First-principles data

## face-centered cubic platinum
r²SCAN results
calculated band gap including spin-orbit coupling: 0.00 eV
experimental value: band gap 0 eV (a metal, no gap)

## high-pressure clinoenstatite (magnesium metasilicate), at 4 GPa
GGA-PBEsol results
calculated E_gap: 4.72 eV
experimental value: MgSiO3 (enstatite, Pbca) at ambient pressure: band gap 8.8 eV (300 K, normal-incidence specular reflectance)

## Al5N3P2 (#160)
TM results
DOS within ~0.2 eV of EF: 0.083 states/eV per atom

## Ba2ZnSi3 (#69)
r²SCAN results
imaginary dielectric function ε2 (interband only) at 3 eV: 12
imaginary dielectric function ε2 (interband only) at 5 eV: 8.6

## Ag3In on Ge(110)
r²SCAN results
interfacial energy: 0.69 J m⁻²

## CdGa4Bi4Se (#160), at 4 GPa
GGA-PBEsol results
cell volume per atom: 28.7 Å^3/atom

## GeBr2F10 (#14), conduction electrons
r²SCAN + spin-orbit coupling results
max. power factor/τ (T = 300 K): 5.1 ×10¹⁰ W/(m K² s)
max. power factor/τ (T = 600 K): 10 ×10¹⁰ W/(m K² s)
max. power factor/τ (T = 900 K): 12 ×10¹⁰ W/(m K² s)

## Y3Ni2AuIn3 (P-62m)
r²SCAN results
reflectance at 450 nm: 54 %
reflectance at 550 nm: 53 %
reflectance at 633 nm: 56 %
reflectance at 650 nm: 54 %